Computed values

Crystal	Space group	Method	Result
ClI₃MoO	No. 8	rev-vdW-DF2	conventional cell volume (Z = 2) 339.6 Å³
NaAs3O4Br2	Amm2	PBEsol+D3(BJ)	conventional cell volume (Z = 2) 299.3 Å³; volume per atom 14.96 Å³
Na₂Ca(OH)₂S·6H₂O	No. 99	r²SCAN+rVV10	conventional cell volume 230.4 Å³; number of formula units Z 1
AlIn₃N₆Sc₂	No. 10	PET-OMat-S (machine-learned potential)	conventional cell volume (12 atoms) 141.7 Å³; volume per atom 11.80 Å³
Co₂IrRuZn₁₂	No. 42	MACE-MPA-0 (machine-learned potential)	conventional cell volume 866.8 Å³; number of formula units Z 4
Ge₅Si₇	No. 8	MACE-MPA-0 (machine-learned potential)	conventional cell volume (Z = 2) 516.2 Å³
N₂NbV	No. 187	MACE-MPA-0 (machine-learned potential)	conventional cell volume (Z = 1) 39.46 Å³
Mg₄Pb₃SnSr₄	No. 6	PET-OMAD-S (machine-learned potential)	conventional cell volume 354.3 Å³; number of atoms in the cell 12
CsTe2O6	R-3m	r²SCAN	conventional cell volume (hexagonal axes, 54 atoms) 852.1 Å³; volume per atom 15.78 Å³
SrYZnTaO6	F-43m	GGA-PBE	conventional cell volume 513.8 Å³; number of formula units Z 4
P₂VW	No. 194	r²SCAN	conventional cell volume (Z = 2) 110.9 Å³
Be₂IrSi	No. 59	r²SCAN	conventional cell volume (Z = 2) 89.04 Å³
GaIn₃SSe₃	No. 156	PBE+D3(BJ)	conventional cell volume 218.0 Å³; number of atoms in the cell 8; volume per atom 27.25 Å³
Al₉MoNbTa	No. 42	GGA-PBEsol	conventional cell volume (48 atoms) 736.6 Å³; volume per atom 15.35 Å³
c-Si	-	PET-MAD-S 1.6 (machine-learned potential)	conventional cell volume (8 atoms) 161.4 Å³
F₃Mg₃N	No. 221	HSE	conventional cell volume 74.69 Å³; number of atoms in the cell 7
ZnSiN2	I-42d	TPSS	conventional cell volume (16 atoms) 166.4 Å³; volume per atom 10.40 Å³
D03 Fe₃Ga	-	HSEsol	conventional cell volume 198.7 Å³; number of atoms in the cell 16; volume per atom 12.42 Å³
O₃SbV	No. 62	r²SCAN+U	conventional cell volume 235.8 Å³; number of formula units Z 4
GaNaS₂	No. 122	HSE	conventional cell volume (16 atoms) 368.8 Å³; volume per atom 23.05 Å³
AlCo₂Fe	No. 63	MACE-MPA-0 (machine-learned potential)	conventional cell volume (32 atoms) 374.1 Å³; volume per atom 11.69 Å³
OSeTlY	No. 25	GGA-PBE	conventional cell volume (4 atoms) 118.6 Å³
Co₂FeNi₄Pt	No. 47	PET-OMat-S (machine-learned potential)	conventional cell volume (8 atoms) 92.75 Å³; volume per atom 11.59 Å³
AlGa₂O₆Sc	No. 12	vdW-DF2	conventional cell volume 219.2 Å³; number of atoms in the cell 20
BCoFe₂Nb₃	No. 227	GGA-PBE	conventional cell volume 1539 Å³; number of formula units Z 16
Al₂MgS₂Se₂	No. 166	r²SCAN	conventional cell volume (hexagonal axes, Z = 3) 484.9 Å³
Cd₅STe₄	No. 82	LDA	conventional cell volume 629.2 Å³; number of formula units Z 2
CuFeGa₄O₈	No. 119	r²SCAN+U	conventional cell volume 291.5 Å³; number of formula units Z 2
Bi₄La₄Ni₃Pt	No. 215	HISS+SOC	conventional cell volume 306.4 Å³; number of atoms in the cell 12; volume per atom 25.53 Å³
CuFe₃Ni₂Pd	No. 1	r²SCAN	conventional cell volume 84.09 Å³; number of formula units Z 1
SrZnAsI	R-3m	PET-OMat-S+D3(BJ) (machine-learned potential)	conventional cell volume (hexagonal axes, Z = 6) 700.1 Å³
TaSe2	P6322	GGA-PBE	conventional cell volume 433.3 Å³; number of atoms in the cell 18; volume per atom 24.07 Å³